Computed values

Crystal  Space group  Method  Result
Ba$_2$PtSiO$_6$  P2$_1$/c  r2SCAN  volume of the conventional unit cell (40 atoms) 600.8 Å³
rhombohedral WS$_2$  -  LDA  volume of the conventional unit cell (hexagonal axes, Z = 3) 151.4 Å³
CsDyCdSe$_3$  Cmcm  HSE06  volume of the conventional unit cell 775.2 Å³; number of formula units Z 4
Ba5Ga5Sn  P-6m2  PBEsol  volume of the conventional unit cell 332.1 Å³; number of formula units Z 1
Ca6Mg3Al  P21/m  r2SCAN  volume of the conventional unit cell 638.2 Å³; number of atoms in the cell 20; volume per atom 31.91 Å³
AlNb$_3$O$_6$  P$\bar{1}$  r2SCAN  volume of the conventional unit cell (Z = 2) 219.0 Å³
Sb  I4$_1$/amd  PET-OMat-S (machine-learned potential)  volume of the conventional unit cell (4 atoms) 117.9 Å³
Fe$_7$Ru  Fm$\bar{3}$m  HSE12s  volume of the conventional unit cell (32 atoms) 435.4 Å³; volume per atom 13.61 Å³
SrLaAu$_2$Ga$_2$  P$\bar{3}$m1  HSE06  volume of the conventional unit cell 146.9 Å³; number of formula units Z 1
Na4HgSb2  R-3m  WC  volume of the conventional unit cell (hexagonal axes) 693.8 Å³; number of atoms in the cell 21
olivine-type Mg$_2$SnSe$_4$  -  r2SCAN+rVV10  volume of the conventional unit cell (28 atoms) 698.9 Å³
KAsS$_2$  P$\bar{3}$m1  LDA  volume of the conventional unit cell 86.84 Å³; number of formula units Z 1
Co$_3$Ge$_2$  P$\bar{6}$m2  PBEsol  volume of the conventional unit cell (Z = 1) 62.72 Å³
chalcopyrite BeSiAs$_2$  I$\bar{4}$2d  HSE06+D3  volume of the conventional unit cell (Z = 4) 289.9 Å³
ThCuPO  P4/nmm  r2SCAN+rVV10  volume of the conventional unit cell 124.6 Å³; number of formula units Z 2
Mo$_6$Ni$_3$GaN$_2$  R32  r2SCAN  volume of the conventional unit cell (hexagonal axes) 885.6 Å³; number of atoms in the cell 72